Computed values

compound, space group, functional, result
PtZnIn, P6̄2m, r2SCAN, ΔE_hull 80 meV per atom; cohesive energy (E_coh) 3.66 eV atom⁻¹; DOS(EF) 0.27 per eV per atom; unrenormalized Sommerfeld coefficient γ0 1.89 mJ/(mol K²); calculated density 11.84 g/cc; energy of formation including the spin-orbit interaction -0.455 eV atom⁻¹
La₃Ni₆Zn₅, Immm, r2SCAN, ΔE_hull 36 meV per atom; cohesive energy (E_coh) 3.70 eV atom⁻¹; DOS(EF) 0.60 per eV per atom; unrenormalized Sommerfeld coefficient γ0 19.7 mJ/(mol K²); calculated density 7.71 g/cc
Y₁₂Pd₅In, Immm, r2SCAN, ΔE_hull 4 meV per atom; cohesive energy (E_coh) 4.63 eV atom⁻¹; DOS(EF) 0.79 per eV per atom; unrenormalized Sommerfeld coefficient γ0 33.7 mJ/(mol K²); calculated density 5.97 g/cc
MgRhPt₂B, P4/mmm, r2SCAN, ΔE_hull 74 meV per atom; cohesive energy (E_coh) 5.51 eV atom⁻¹; DOS(EF) 0.06 per eV per atom; unrenormalized Sommerfeld coefficient γ0 0.75 mJ/(mol K²); calculated density 12.43 g/cc; energy of formation including the spin-orbit interaction -0.539 eV atom⁻¹
ordered Ta₀.₂Nb₀.₈C, Immm, r2SCAN, ΔE_hull 12 meV per atom; cohesive energy (E_coh) 7.82 eV atom⁻¹; DOS(EF) 0.35 per eV per atom; unrenormalized Sommerfeld coefficient γ0 1.62 mJ/(mol K²); calculated density 9.06 g/cc; energy of formation including the spin-orbit interaction -0.647 eV atom⁻¹
Ba₁₉In₉N₉, C2/m, r2SCAN+rVV10, ΔE_hull 8 meV per atom; cohesive energy (E_coh) 3.62 eV atom⁻¹; DOS(EF) 0.31 per eV per atom; unrenormalized Sommerfeld coefficient γ0 27.0 mJ/(mol K²); calculated density 5.53 g/cc
Pt₂Cu₅Al, Pbam, r2SCAN, ΔE_hull 9 meV per atom; cohesive energy (E_coh) 4.67 eV atom⁻¹; DOS(EF) 0.24 per eV per atom; unrenormalized Sommerfeld coefficient γ0 4.48 mJ/(mol K²); calculated density 12 g/cc; energy of formation including the spin-orbit interaction -0.357 eV atom⁻¹
Ni₂PtSb, P4/mmm, r2SCAN, ΔE_hull 101 meV per atom; cohesive energy (E_coh) 4.53 eV atom⁻¹; DOS(EF) 0.48 per eV per atom; unrenormalized Sommerfeld coefficient γ0 4.56 mJ/(mol K²); calculated density 12.89 g/cc; energy of formation including the spin-orbit interaction -0.128 eV atom⁻¹
zinc-blende CoN, -, r2SCAN, ΔE_hull 119 meV per atom; cohesive energy (E_coh) 4.65 eV atom⁻¹; DOS(EF) 0.47 per eV per atom; unrenormalized Sommerfeld coefficient γ0 2.22 mJ/(mol K²); calculated density 6.30 g/cc
Hf₃Ti₃GeSi₂, P6̄2m, r2SCAN, ΔE_hull 23 meV per atom; cohesive energy (E_coh) 5.92 eV atom⁻¹; DOS(EF) 0.46 per eV per atom; unrenormalized Sommerfeld coefficient γ0 9.63 mJ/(mol K²); calculated density 8.62 g/cc; energy of formation including the spin-orbit interaction -0.768 eV atom⁻¹
Mg2Cu4Zn3, C2/m, r2SCAN, ΔE_hull 102 meV per atom; cohesive energy (E_coh) 2.67 eV atom⁻¹; DOS(EF) 0.25 per eV per atom; unrenormalized Sommerfeld coefficient γ0 5.31 mJ/(mol K²); calculated density 6.69 g/cc
Tm₆Zn₂₃, Fm3̄m, r2SCAN, ΔE_hull 13 meV per atom; DOS(EF) 0.29 per eV per atom; unrenormalized Sommerfeld coefficient γ0 19.7 mJ/(mol K²); calculated density 8.69 g/cc